According to r²SCAN+rVV10, amorphous Hf74Al26 oxynitride with 34% N (remark: a learned potential made the glass; this method failed its lab check; its conductivities tend to be low) has an Allen–Feldman κ at 600 K of 0.955 W m⁻¹ K⁻¹. At the r²SCAN+rVV10 level, a-SiSbSe (atomic ratio Si:Sb:Se = 15:15:70) (remark: a learned potential made the glass; this method failed its lab check; its conductivities tend to be low) shows an Allen–Feldman κ at 600 K of 0.133 W m⁻¹ K⁻¹.